{"compound": "monoclinic Ca₅Si₂N₆", "space_group": "C2/c", "method": "r2SCAN meta-GGA", "magnetic moment per atom [μ_B/atom]": 0.00}
{"compound": "tetragonal BaRhSbF", "space_group": "P4/nmm", "method": "r2SCAN meta-GGA", "magnetic moment per atom [μ_B/atom]": 0.08}
{"compound": "cubic Nb₇MoC₈", "space_group": "Fm3̄m", "method": "r2SCAN meta-GGA", "magnetic moment per atom [μ_B/atom]": 0.00}
{"compound": "tetragonal CaLaAg₂O₄", "space_group": "P4/mmm", "method": "DFT (PBEsol)", "magnetic moment per atom [μ_B/atom]": 0.00}
{"compound": "tetragonal LaAu₂Sb₂", "space_group": "P4/nmm", "method": "r²SCAN+rVV10", "magnetic moment per atom [μ_B/atom]": 0.00}
{"compound": "cubic NdCu₃Fe₄O₁₂", "space_group": "Im3̄", "method": "r2SCAN meta-GGA", "remark": "4f moments left out", "magnetic moment per atom [μ_B/atom]": 0.70}
{"compound": "triclinic Rb₃CaF₆", "space_group": "P1̄", "method": "r2SCAN meta-GGA", "magnetic moment per atom [μ_B/atom]": 0.10}
{"compound": "orthorhombic Ca₂MgVO₄", "space_group": "Cmmm", "method": "HISS", "remark": "not the ground state", "magnetic moment per atom [μ_B/atom]": 0.38}
{"compound": "monoclinic NaAg₂ZnF₆", "space_group": "P2₁/c", "method": "r2SCAN meta-GGA", "magnetic moment per atom [μ_B/atom]": 0.10}
{"compound": "monoclinic Sr₂YGaO₅", "space_group": "P2₁/c", "method": "r²SCAN+U", "magnetic moment per atom [μ_B/atom]": 0.00}
{"compound": "Zn2Be2TeSe3", "space_group": "Pc", "method": "r2SCAN meta-GGA", "magnetic moment per atom [μ_B/atom]": 0.00}
{"compound": "orthorhombic ErOF", "space_group": "Cmme", "method": "PBEsol+U", "magnetic moment per atom [μ_B/atom]": 0.00}